First-principles data

When Ta2Se [P4/nmm] is calculated with DFT (PBE), the conventional cell volume (6 atoms) is 121.9 Å³. We ran r²SCAN+U on Ca5FeO6 [C2/m, No. 12] and found that its unit cell volume is 315.6 Å³ and its number of formula units Z is 2. When Pt4GeSi3 [R3m] is calculated with DFT (PBEsol), the unit cell volume (hexagonal axes) is 361.6 Å³ and the number of formula units Z is 3. When GeSn3Te3Se [Amm2, No. 38] is calculated with MS-PBEl, the unit cell volume is 482.2 Å³, the number of atoms in the cell is 16 and the volume per atom is 30.13 Å³. We ran DFT (PBEsol) on La3Ge [Pm-3m, No. 221] and found that its volume of the conventional unit cell (4 atoms) is 110.5 Å³. We ran DFT (PBEsol) on AlPb2NbO6 [Amm2, No. 38] and found that its cell volume V (20 atoms) is 243.1 Å³ and its volume per atom is 12.16 Å³. We ran r2SCAN meta-GGA on LiGeNO [Pmmn] and found that its volume of the unit cell (Z = 2) is 69.26 Å³. We ran DFT (PBEsol) on In5P2AsBi2 [Cm, No. 8] and found that its volume of the conventional unit cell is 607.8 Å³ and its number of atoms in the cell is 20. When BiSb3S6 [P21/m] is calculated with r²SCAN+rVV10, the unit cell volume (Z = 2) is 495.0 Å³. When AlBN2 [P-3m1, No. 164] is calculated with PBE+D3(BJ), the cell volume V (8 atoms) is 98.14 Å³ and the volume per atom is 12.27 Å³. When SiGe3C2O2S2 [P1] is calculated with MACE-MPA-0 (machine-learned potential), the cell volume is 173.2 Å³ and the number of formula units Z is 1. When Pd2In3 [P-3m1] is calculated with MS2, the unit-cell volume (5 atoms) is 98.30 Å³. We ran r²SCAN+rVV10 on Ce3CuSi2 [Pnma, No. 62] and found that its cell volume V (24 atoms) is 518.4 Å³. We ran MACE-MPA-0 (machine-learned potential) on LiSb3O4Br2 [Amm2, No. 38] and found that its cell volume V (20 atoms) is 366.1 Å³. When Zr2Nb [Cmcm] is calculated with OFR2, the cell volume (Z = 4) is 250.7 Å³. We ran DFT (PBEsol) on CdLa2SiO6 [R-3, No. 148] and found that its unit cell volume (hexagonal axes, Z = 3) is 365.5 Å³. We ran r2SCAN meta-GGA on La3Pd2Ag3 [Cmcm, No. 63] and found that its unit-cell volume is 779.5 Å³, its number of formula units Z is 4 and its volume per atom is 24.36 Å³. When C14H24N6Rb2 [P-1] is calculated with r²SCAN+rVV10, the conventional cell volume (Z = 1) is 405.7 Å³. We ran r2SCAN meta-GGA on Na3MnPO [P4/nmm] and found that its unit cell volume (12 atoms) is 201.2 Å³. When TiRh2 [P2/m, No. 10] is calculated with HSE06 hybrid DFT, the unit cell volume (Z = 2) is 84.30 Å³ and the volume per atom is 14.05 Å³. When PdAuZnGa [P4/nmm] is calculated with r2SCAN meta-GGA, the unit cell volume is 121.0 Å³ and the number of formula units Z is 2. We ran DFT-LDA on Sr2NiCuSb2 [P-6m2, No. 187] and found that its volume of the conventional unit cell (6 atoms) is 143.7 Å³. We ran PBE+D3(BJ) on In3GaTeSe3 [P3m1, No. 156] and found that its unit cell volume (8 atoms) is 233.3 Å³. We ran DFT (PBEsol) on CsRbPdCl6 [F-43m, No. 216] and found that its unit cell volume is 1003 Å³ and its number of atoms in the cell is 36.